Compound  Space group  Case  Theory  Remark  Result  measured
Ti2Rh2SbAs  Pm  titanium vacancy defect (Vac_Ti), Wyckoff site 1b, x = 0.63, y = 0.5, z = 0.88, growth conditions minimizing the defect formation energy  r2SCAN with HSE06 band edges  further charges may be stable  E_f(q = +2, EF = E_VBM) 1.45 eV; E_f(q = +1, EF = E_VBM) 1.76 eV; E_f(q = 0, EF = E_VBM) 2.14 eV; E_f(q = -1, EF = E_VBM) 2.59 eV; E_f(q = -2, EF = E_VBM) 3.07 eV; E_f(q = -3, EF = E_VBM) 3.62 eV  -
naldrettite (Pd2Sb)  -  -  HSE06 + SOC  -  undoped Seebeck coefficient at 300 K -4 μV K⁻¹; undoped Seebeck coefficient at 600 K -2 μV K⁻¹; undoped Seebeck coefficient at 900 K 4 μV K⁻¹  -
AgI3  R-3m  -  LDA  -  lowest ω_opt(Γ) (< 0 if imaginary) 36.37 cm-1  -
amorphous titanium yttrium zirconium oxide (Y/(Ti+Y+Zr) = 0.35, Zr/(Ti+Y+Zr) = 0.26)  -  -  r2SCAN+rVV10  a learned potential made the glass  harmonic phonon specific heat at 100 K 0.201 J/g·K; harmonic phonon specific heat at 150 K 0.317 J/g·K; harmonic phonon specific heat at 200 K 0.406 J/g·K; harmonic phonon specific heat at 250 K 0.472 J/g·K; harmonic phonon specific heat at 300 K 0.520 J/g·K; harmonic phonon specific heat at 400 K 0.580 J/g·K  -
B27-TiB (001)/chalcopyrite ZnSnSb2 (100) stack  -  -  r2SCAN+rVV10  -  minimum atom–atom distance between film and substrate 2.28 angstrom; interface dipole -0.46 eV  -
Ti3Mo2Au  P4/mmm  -  r2SCAN  -  colour parameter L* 80; colour parameter a* -1; CIELAB b* 2; metric chroma C*ab 2  -
Cu2ZnGeTe3S  Cm  -  PBEsol  -  lowest ω_opt(Γ) (< 0 if imaginary) 54.93 cm-1  -
Ge3S2Te4  P3m1  -  rev-vdW-DF2  -  average DOS within approximately ±0.2 eV of the Fermi level 0.723 states/eV per atom  -
tetragonal Fe2B  -  -  r2SCAN + SOC  -  Fe orbital magnetic moment (spin quantization axis along a) 0.056 μ_B  -
RbAgCrTe3  P21/m  -  r2SCAN+rVV10  -  magnetic moment per atom 0.46 Bohr magnetons per atom  -
LaTixSc1−xO3 (x = 0.75)  Pnma  randomly mixed alloy  r2SCAN+U  -  average sphere-integrated spin moment magnitude per Ti atom 0.65 μ_B  -
BaCaIn2AsP  C2/m  -  r2SCAN+SOC  -  harmonic average of the effective mass of holes over crystal directions 0.355 m_0  -
Sr4Mg3Ir2  C2/m  -  r2SCAN  -  shear modulus 16.6 GPa; modulus of elasticity in tension 41.9 GPa; ν 0.26; theoretical density 4.95 g/cm^3; bulk modulus 28.0 GPa; universal anisotropy index (5G_V/GR + KV/KR − 6) 0.68  -
BaSrTe2  R-3m  ε_[11-20] = +1.5%, uniaxial  r2SCAN  -  lowest ω_opt(Γ) (< 0 if imaginary) 76.99 cm-1; average high-frequency dielectric constant 5.326; directionally averaged long-wavelength refractive index 2.308  -
Zn3N2  Fmmm  -  PBEsol  doubtful: it relaxed to a cell whose proportions differ from the given one's by over 8%  c33 318.2 GPa; c44 8.65 GPa; VRH Poisson's ratio 0.407  -
PbZrF6  Fm-3m  -  r2SCAN  without LO-TO splitting  highest Γ-point phonon frequency 616 cm-1  -
TaW2Al6  C222  -  OFR2  -  average DOS within approximately ±0.2 eV of the Fermi level 0.713 states/eV per atom  -
GaAlN2  Pmc21  -  r2SCAN  -  S11 at 0 K 3.09 1/TPa; S22 at 0 K 3.14 1/TPa; S33 at 0 K 2.77 1/TPa; S12 at 0 K -0.95 1/TPa; S13 at 0 K -0.51 1/TPa; S23 at 0 K -0.53 1/TPa  -
NiAu2Sn4  C2/m  -  PET-OMat-S (machine-learned potential)  -  average volume per atom 22.5 Å³ per atom  -
(3-2-12) Ho3As5O12 surface  R3  -  r2SCAN  perhaps lowered by a distortion  γ_surf 0.71 J m⁻²  -
Li2BiSbTe4  P2/m  -  r2SCAN+rVV10 shifted to the HSE06 gap  -  long-wavelength refractive index 4.10; ε_inf 16.8; index of refraction n for 589 nm light 5.62; double refraction at long wavelengths 0.232; Δn(589 nm) 0.699; direct absorption edge (α = 1 μm⁻¹) 1.60 eV  -
CeMg2Rh  Cmcm  -  r2SCAN  -  formation enthalpy -0.44 eV atom⁻¹  -
TiWB  Cmcm  -  r2SCAN  -  electric field gradient Vzz at B 0.09 ×10²¹ V/m²; EFG asymmetry parameter η at the B site 0.36; magnitude of the B quadrupole coupling constant 0.091 MHz; maximum boron nuclear quadrupole resonance (NQR) frequency 0.046 MHz  -
MgHgTe2  Pmn21  hole-type charge carriers  r2SCAN + SOC  The undoped crystal's own electrons and holes change the coefficient by 10 μV/K or more up to 10¹⁸ per cm³ at 900 K, and the second set's often at heavier doping and lower temperature too. Those values hang on the gap, and on giving electrons and holes the same relaxation time. r2SCAN usually makes a gap too narrow. HSE06 gives these bands a gap of 1.14 eV  Seebeck coefficient α for a doping density of 1e+18/cm³ at 600 K 577 μV K⁻¹; Seebeck coefficient α for a doping density of 1e+19/cm³ at 600 K 381 μV K⁻¹; Seebeck coefficient α for a doping density of 1e+20/cm³ at 600 K 197 μV K⁻¹; Seebeck coefficient α for a doping density of 1e+21/cm³ at 600 K 54 μV K⁻¹  -
Ca2CdP2  Cmc21  absolute temperature 600 K  r2SCAN  -  percentage ratio of third-order to harmonic forces under classical thermal sampling 26; percentage of the inverse lifetime of heat-carrying phonons due to four-phonon collisions 8; percent of lattice heat conduction due to interband phonon tunneling 16  -
BI3  P63/m  -  optB86b-vdW  -  theoretical band-gap energy 2.64 eV  -
Mg2(BO3)F  Pnma  Si on B's site  r2SCAN with HSE06 band edges  -  ZPL for capture of a valence-band hole (initial charge state 0) 3.53 eV; reorganisation energy λ for hole capture by a centre of charge 0 1.97 eV; ⟨ħω⟩ (h⁺ capture, initial q = 0) 78 meV; lower bound on the Huang–Rhys factor S for hole capture in charge state 0 25.1; classical activation energy for non-radiative capture of a hole by the defect with charge 0 0.31 eV; emission peak energy for radiative hole capture in charge state 0 1.56 eV  -
Ag4MnSb2S6  P21/c  -  r2SCAN  -  pressure coefficient of the band gap dE_g/dP -91.3 meV/GPa; theoretical V(dE_g/dV) 3.88 eV; theoretical derivative of the smallest direct gap with respect to ln V 3.91 eV; fractional change in magnetic moment per fractional change in volume 0.08; bulk modulus 42.5 GPa  -
CuPt-ordered InGaP2  -  -  HSE06  -  theoretical band-gap energy 1.49 eV  band gap = 1.85 eV (CuPt-ordered, 298 K, ordered alloy, smallest gap observed)
type-B CoSi2(111)/Si(111) contact with Ni dopant on the interfacial Co site  -  1.95×10¹⁴ cm⁻²  HSE06  the contact is strongly strained; an idealized interface; the same calculation in r2SCAN failed its lab check  energy at the Co site in the second atomic layer of CoSi2 relative to the main interface site 0.00 eV; site energy when replacing cobalt in the interior of CoSi2, with the main interface site taken as zero -0.62 eV  -
B19 WIr  Pmma  -  r2SCAN  -  degree of current spin polarization (negative when minority-spin dominated) 0.00 %; smallest principal value of the plasma frequency tensor 6.26 eV; largest plasma energy ħω_p along any direction 7.01 eV; resistivity × mean free path (ρλ) 7.7 10⁻¹⁶ Ω m²; ρ0λ along the optimal transport axis 6.8 10⁻¹⁶ Ω m²; resistivity–mean free path product along the least favorable axis 9.1 10⁻¹⁶ Ω m²  -
CsLiCdSe2  P2/m  -  HSE06  -  theoretical density 4.656 g/cm^3; mean nearest-neighbour distance 2.881 angstrom  -